Computed values

PET-OMAD-S (machine-learned potential) predicts that Ge3Sn4 (P-3m1) has a unit cell volume (Z = 1) of 170.4 Å³ and a volume per atom of 24.34 Å³.
HISS predicts that B2 NiAl (Pm-3m) has a unit cell volume of 23.19 Å³ and a number of formula units Z of 1.
DFT (r2SCAN) predicts that LiMgGaF6 (lithium magnesium gallium fluoride) (P-31c) has a unit cell volume of 180.9 Å³, a number of formula units Z of 2 and a volume per atom of 10.05 Å³.
r2SCAN+U gives K3FeF6 (Fm-3m) a unit cell volume of 678.4 Å³, a number of atoms in the cell of 40 and a volume per atom of 16.96 Å³.
SevenNet-l3i5 (machine-learned potential) gives ScGaO3 (Cm) a unit cell volume (Z = 4) of 232.8 Å³.
DFT-PBE predicts that Pt2AgNiSi4 (platinum silver nickel silicide) (Pm) has a unit cell volume (8 atoms) of 121.0 Å³ and a volume per atom of 15.13 Å³.
PET-OMAD-S (machine-learned potential) predicts that Cs2Au2ZnHgTe4 (C222) has a cell volume V of 697.1 Å³ and a number of formula units Z of 2.
r2SCANh gives Re2B (rhenium boride) (P-3m1) a unit cell volume of 35.79 Å³ and a number of formula units Z of 1.